Calculated properties

At the r²SCAN level, Ir2CaGeSi (I4mm) shows a small-sphere absorption in water over the 400–700 nm range of 18 μm²/μm³ and a small-sphere absorption in water over the 700–1350 nm range of 6.6 μm²/μm³.

According to r²SCAN, IrNi2YB (P4/mmm) has a small-sphere absorption in water over the 400–700 nm range of 15 μm²/μm³ and a small-sphere absorption in water over the 700–1350 nm range of 5.6 μm²/μm³.

According to r²SCAN, dihafnium nitride (P-3m1) has a small-sphere absorption in water over the 400–700 nm range of 16 μm²/μm³ and a small-sphere absorption in water over the 700–1350 nm range of 7.7 μm²/μm³.

At the r²SCAN level, In4AuPd (P4/mmm) shows a small-sphere absorption in water over the 400–700 nm range of 13 μm²/μm³ and a small-sphere absorption in water over the 700–1350 nm range of 3.6 μm²/μm³.

According to r²SCAN, ordered Hf0.5Ti0.5Ge2 (Amm2) has a small-sphere absorption in water over the 400–700 nm range of 9.3 μm²/μm³ and a small-sphere absorption in water over the 700–1350 nm range of 3.6 μm²/μm³.

According to r²SCAN+rVV10, SnCaS2F (P4/nmm) has a small-sphere absorption in water over the 400–700 nm range of 9.6 μm²/μm³ and a small-sphere absorption in water over the 700–1350 nm range of 23 μm²/μm³.

At the r²SCAN level, GaPd4MgSc2 (R-3m) shows a small-sphere absorption in water over the 400–700 nm range of 27 μm²/μm³ and a small-sphere absorption in water over the 700–1350 nm range of 4.9 μm²/μm³.

According to r²SCAN, Sn3In (I4/mmm) has a small-sphere absorption in water over the 400–700 nm range of 4.2 μm²/μm³ and a small-sphere absorption in water over the 700–1350 nm range of 1.5 μm²/μm³.